DFT results

[r2SCAN] Al1 La1 Mg1 Pd2 [No. 129], V(Pd) (q = 0) defect, Pd-rich growth conditions: formation enthalpy = 1.73 eV
[HSE06 + SOC] boron nitride [No. 194], n-type conduction: Seebeck coefficient α for a doping density of 1e+18/cm³ at 300 K = -554 uV/K, Seebeck coefficient α for a doping density of 1e+19/cm³ at 300 K = -357 uV/K, Seebeck coefficient α for a doping density of 1e+20/cm³ at 300 K = -171 uV/K, Seebeck coefficient α for a doping density of 1e+21/cm³ at 300 K = -49 uV/K
[r2SCAN with HSE06's shift] amorphous silicon-carbon-hydrogen (64 at.% Si, 11 at.% C and 25 at.% H, 2.160 g/cc) (remark: a learned potential made the glass; this method failed a lab check: refractive index): refractive index at 633 nm = 3.636
[r2SCAN+rVV10] Ba2 Bi3 La4 N2 [No. 139]: average Bader volume of Ba = 30.7 Å^3, average Bader volume of La = 23.6 Å^3, average Bader volume of Bi = 51.9 Å^3, average Bader volume of N = 19.2 Å^3
[r2SCAN] orthorhombic nickel germanide: αV/3 at 300 K = 12.1 ppm/°C, coefficient of thermal expansion at 300 K in the full quasiharmonic approximation = 12.9 ppm/°C, electronic component αe of the coefficient of thermal expansion = 0.1 ppm/°C, Grüneisen parameter γ at 300 K = 1.78, thermal pressure coefficient γV at 300 K = 5.2 MPa/K, zero-point volume expansion = 0.52 % of volume
[r2SCAN] Ce1 H4 Ir1 [No. 15]: number of 1s electrons per hydrogen atom in filled states = 1.1, occupied H 1s band centre relative to the VBM = -5.20 eV
[r2SCAN+rVV10] ordered ZrTe0.5S1.5 [No. 12], 300 K: v_median of heat carriers along the axis of largest κ = 2.1 km/s, median lifetime of heat-carrying phonons along the direction of highest thermal conductivity = 19 ps
[r2SCAN] La3RhIrPdSn3 [P-6]: 400–700 nm absorption cross section per volume of a sphere in water in the small-particle limit = 13 μm²/μm³, 700–1350 nm absorption cross section per volume of a sphere in water in the small-particle limit = 4.3 μm²/μm³